| crystal | symmetry | theory | result |
|---|---|---|---|
| TiFe2Zn | Fm-3m | r²SCAN | volume of the conventional unit cell (Z = 4) 213.9 Å³; volume per atom 13.37 Å³ |
| CdZnSe2 | R3m | Stillinger-Weber (force field) | volume of the conventional unit cell (hexagonal axes, 12 atoms) 300.9 Å³ |
| L12 NbRu₃ | Pm3̄m | r²SCAN | volume of the conventional unit cell (4 atoms) 58.19 Å³ |
| cubic ReO₃ | Pm3̄m | WC | volume of the conventional unit cell (4 atoms) 53.21 Å³ |